DFT results

Q: What does r2SCAN+rVV10 give for Ca2SnTe3 (calcium tin telluride) (space group P-3m1, trigonal)?
A: The cell volume per atom is 32.2 Å³ per atom.

Q: What does r²SCAN give for CuAl3As2Se2 (space group P-4m2, tetragonal)?
A: The cell volume per atom is 22.2 Å³ per atom.

Task: estimate the GGA-PBEsol result for Hf4PdAg (space group Cmmm).
Answer: cell volume per atom 19.4 Å³ per atom

Q: What does WC give for TlTeS (space group P1, triclinic) (ε_biax = +2.25% in the (001) plane)?
A: The cell volume per atom is 29.0 Å³ per atom.

Q: What does r2SCAN+rVV10 give for FeVSe4 (iron vanadium selenide) (space group Cm, monoclinic)?
A: The cell volume per atom is 19.6 Å³ per atom.

Q: What does r²SCAN give for La(CN2)Br (space group P21/m, monoclinic)?
A: The cell volume per atom is 17.0 Å³ per atom.

Q: What does r²SCAN give for the Sr-Pd-Sn compound Sr2PdSn6 (space group Amm2, orthorhombic)?
A: The cell volume per atom is 28.9 Å³ per atom.

Task: estimate the r²SCAN result for a random substitutional alloy of Zr0.5Mg0.5 (space group P63/mmc, hexagonal).
Answer: cell volume per atom 22.6 Å³ per atom